{"formula": "KAlSb₄", "sg": "Pnma", "xc": "HSE06", "cell volume [Å³]": 806.4, "number of formula units Z": 4}
{"formula": "ZrWCB", "sg": "R3m", "xc": "PET-OMat-S (machine-learned potential)", "unit cell volume (hexagonal axes) [Å³]": 144.6, "number of atoms in the cell": 12}